When Ag1 Al3 Ni1 (space group No. 160) is calculated with r2SCAN meta-GGA, the unit cell volume (hexagonal axes) is 223.5 Å³ and the number of formula units Z is 3.
When LuGaWO6 (space group P312) is calculated with r²SCAN+rVV10, the unit cell volume is 105.3 Å³ and the number of formula units Z is 1.
We ran GGA-PBEsol on V5Sb4 (space group I4/m) and found that its unit cell volume (Z = 2) is 321.8 Å³ and its volume per atom is 17.88 Å³.
When chalcopyrite lithium indium diselenide is calculated with GGA-PBEsol, the unit cell volume is 413.5 Å³, the number of atoms in the cell is 16 and the volume per atom is 25.85 Å³.
When Pd4PtBi3Sb (space group P63/mmc) is calculated with r²SCAN+rVV10, the unit cell volume (18 atoms) is 379.6 Å³.
When AsO2 (space group P-1) is calculated with r²SCAN+rVV10, the unit cell volume (12 atoms) is 157.9 Å³.
We ran DFT-LDA on Ga4 S3 Te3 (space group No. 8) and found that its unit cell volume is 478.3 Å³, its number of formula units Z is 2 and its volume per atom is 23.92 Å³.
We ran r²SCAN+rVV10 on Hf1 Ni1 Rh2 (space group No. 123) and found that its unit cell volume is 56.52 Å³ and its number of atoms in the cell is 4.
When gallium bismuthide (space group No. 10) is calculated with mBEEF, the unit cell volume is 50.56 Å³ and the number of formula units Z is 1.
We ran GGA-PBE on As3 Ga4 P1 (space group No. 160) and found that its unit cell volume (hexagonal axes) is 551.7 Å³, its number of formula units Z is 3 and its volume per atom is 22.99 Å³.
We ran BLYP on CaTiSiO5 (space group C2/c) and found that its unit cell volume (Z = 4) is 389.1 Å³.
When Dy1 O4 V2 (space group No. 70) is calculated with r²SCAN+U, the unit cell volume is 627.2 Å³ and the number of formula units Z is 8.
When SrRu2GeP (space group I4mm) is calculated with HSE06 hybrid DFT, the unit cell volume (Z = 2) is 181.9 Å³.
When ordered ZnS0.75Se0.25 (space group No. 115) is calculated with r2SCAN meta-GGA, the unit cell volume (8 atoms) is 162.6 Å³.
We ran r2SCAN meta-GGA on NaLaHfSnO6 (space group I-4) and found that its unit cell volume (20 atoms) is 260.6 Å³ and its volume per atom is 13.03 Å³.
We ran r²SCAN+U+rVV10 on Br6 Ni1 Rb2 Sn1 (space group No. 225) and found that its unit cell volume is 1277 Å³ and its number of atoms in the cell is 40.